First-principles data

| compound | space group | system | functional | remark | result | experiment |
|---|---|---|---|---|---|---|
| In32Sn8GeS31 | P1 | - | HSEsol | - | calculated band gap 1.3 eV | - |
| Ta3Te2 | I4/mmm | - | r2SCAN+rVV10 | - | elastic constant (C11) 210 GPa; elastic constant (C12) 88.0 GPa; elastic constant (C13) 22.2 GPa; elastic constant (C33) 65.9 GPa; elastic constant (C44) 10.4 GPa; elastic constant (C66) 85.8 GPa | - |
| AlGaPd2Sr | P4/nmm | - | r²SCAN | metallic, and in good metals electrons carry most of the heat | bulk over shear modulus 3.69; longitudinal sound speed 4.21 km/s; transverse sound speed 1.88 km/s; mean sound speed 2.12 km/s; Debye temperature 233 K; minimum lattice thermal conductivity 0.60 W/(m K) | - |
| YScPdCu | F-43m | - | PBEsol | - | elastic Debye temperature 262.0 K | - |
| AlSiO3 | P-31m | at 300 K | r²SCAN | - | lattice thermal conductivity within one 100 nm grain (a) 33 W/(m K); lattice thermal conductivity within one 100 nm grain (b) 33 W/(m K); lattice thermal conductivity within one 100 nm grain (c) 12 W/(m K) | - |
| MnFe6Ga | P-6m2 | - | r²SCAN | - | density 7.87 g/cm³ | - |
| FeDy2N3 | Immm | - | PBEsol | 4f moments left out | largest atomic moment 1.79 μB; magnetisation 0.00 T; lead of parallel spins over the best other order -180 meV per magnetic atom | - |
| příbramite (CuSbSe2) | Pnma | - | GW (G0W0 from r2SCAN) | - | quasiparticle weight at conduction bottom 0.76 | - |
| ZrRhPd | Cm | - | r²SCAN | - | states at the Fermi level 0.42 per eV per atom | - |
| Ag5Au(110) slab | P4/mmm | 6.1 Å film | PET-OMAD-S (machine-learned potential) | - | surface energy 1.2 J/m2 | - |
| MoO3-II | - | O-site C, site 2e at 0.23 0.25 0.45 | r2SCAN+rVV10 with HSE06 band edges | - | unpaired electrons (charge +4) 0.00; unpaired electrons (charge +3) 1; unpaired electrons (charge +2) 0.00; unpaired electrons (charge +1) 1 | - |
| Sn2Sb2Se5 | P-3m1 | - | r2SCAN+rVV10 | - | formation energy -0.3 eV/atom | Sn2Sb2Se5 (phase not stated): formation enthalpy -338.6 kJ/mol, or -0.3899 eV/atom (298 K, EMF) |
| GaSrAs | Pnma | at 300 K | r2SCAN+rVV10 | - | frequency below which heat is carried (50%) 51 cm-1; frequency below which heat is carried (90%) 123 cm-1 | - |
| RuScAs | P-62m | - | r²SCAN | - | interband ε2 (0.5 eV) 7.1; interband ε2 (0.75 eV) 8.2; interband ε2 (1 eV) 18; interband ε2 (1.25 eV) 14; interband ε2 (1.5 eV) 17; interband ε2 (2 eV) 18 | - |
| Ga7AlSe5S3 | P3m1 | - | MACE-MPA-0+D3(BJ) (machine-learned potential) | - | volume 24 Å³/atom | - |
| Zn2AuCa2P3 | P63/mmc | - | r²SCAN | - | reflectance (450 nm) 42 %; reflectance (550 nm) 40 %; reflectance (633 nm) 35 %; reflectance (650 nm) 34 % | - |
| Fe5Mn2Si8O24 | Pnnm | - | HSE06 | - | calculated least direct gap 1.75 eV | - |
| Yb2TbPrS6 | P21/m | at 600 K | r2SCAN+rVV10 | - | frequency below which heat is carried in 100 nm grains (50%) 55 cm-1; frequency below which heat is carried in 100 nm grains (90%) 106 cm-1 | - |
| ZrRh3 on 4H-SiC(000-1) | - | - | r²SCAN | - | interface energy 0.66 J/m² | - |
| CrW2V13Ta4B16 | I4/m | - | r²SCAN | - | formation energy -0.7 eV/atom | - |
| Ga2MgSiN4 | I-42m | electron self-trapping | r²SCAN | no self-trapped carrier was found | trapping energy 0.00 eV | - |
| Zn2HgMgSe4 | I-42m | vacant Se site | r2SCAN+rVV10 with HSE06 band edges | - | zero phonon line (hole capture at charge +1) 1.15 eV; relaxation energy (hole capture at charge +1) 1.36 eV; mean phonon energy (hole capture at charge +1) 9 meV; lower bound on the Huang Rhys factor (hole capture at charge +1) 154.1; classical barrier to nonradiative capture (hole capture at charge +1) 0.01 eV | - |
| Ru3WSi4 | R3 | - | PET-MAD-S 1.6 (machine-learned potential) | - | lowest optical phonon at the zone centre (negative if imaginary) 110.5 cm⁻¹ | - |
| PtIr3Ba2 | C2/m | - | PET-OMat-S (machine-learned potential) | - | shear modulus (Hill average) 42.78 GPa; Young's modulus (Hill average) 114.2 GPa; highest zone-centre vibration of the computed cell 143.6 cm⁻¹; energy relative to the R-3m order -3.148 meV/atom; Poisson's ratio (Hill average) 0.334; longitudinal speed of sound in a polycrystal 3.545 km/s | - |